Computed values

Cu2InAlS4 (I-42m, No. 121) / HISS / CBM effective mass 0.24 m_0